Simulation summary

When GeNiSc2Si (space group C2/m) is calculated with r²SCAN, the states at the Fermi level per eV per atom of its element (Sc 3d) is 0.62, the states at the Fermi level per eV per atom of its element (Ni 3d) is 0.43, the states at the Fermi level per eV per atom of its element (Ge 4s) is 0.008, the states at the Fermi level per eV per atom of its element (Ge 4p) is 0.13 and the states at the Fermi level per eV per atom of its element (Si 3p) is 0.24. When La6Sb3Se2Te (space group C2/m) is calculated with r2SCAN+rVV10, the states at the Fermi level per eV per atom of its element (Se 4p) is 0.050. We ran r²SCAN on AuPSn2 (space group R-3m) and found that its states at the Fermi level per eV per atom of its element (Au 5d) is 0.062, its states at the Fermi level per eV per atom of its element (Sn 5s) is 0.089, its states at the Fermi level per eV per atom of its element (Sn 5p) is 0.29 and its states at the Fermi level per eV per atom of its element (P 3p) is 0.21. We ran r2SCAN+rVV10 on Er4Sb3 (space group I-43d) and found that its states at the Fermi level per eV per atom of its element (Er 5d) is 1.29, its states at the Fermi level per eV per atom of its element (Sb 5s) is 0.009 and its states at the Fermi level per eV per atom of its element (Sb 5p) is 0.14. We ran r²SCAN on IrSn4 (space group I41/acd) and found that its states at the Fermi level per eV per atom of its element (Ir 5d) is 0.18, its states at the Fermi level per eV per atom of its element (Sn 5s) is 0.060 and its states at the Fermi level per eV per atom of its element (Sn 5p) is 0.29. When Cs3Am2Cl8 (space group P-1) is calculated with r2SCAN+rVV10, the states at the Fermi level per eV per atom of its element (Am 6d) is 0.018, the states at the Fermi level per eV per atom of its element (Am 5f) is 3.40 and the states at the Fermi level per eV per atom of its element (Cl 3p) is 0.058. We ran r²SCAN on Y3Pd3Ga8 (space group Immm) and found that its states at the Fermi level per eV per atom of its element (Y 4d) is 0.69, its states at the Fermi level per eV per atom of its element (Pd 4d) is 0.21, its states at the Fermi level per eV per atom of its element (Ga 4s) is 0.039 and its states at the Fermi level per eV per atom of its element (Ga 4p) is 0.22. When Hf6Zn5Al (space group Immm) is calculated with r²SCAN, the states at the Fermi level per eV per atom of its element (Hf 5d) is 0.65, the states at the Fermi level per eV per atom of its element (Zn 3d) is 0.013 and the states at the Fermi level per eV per atom of its element (Al 3p) is 0.17.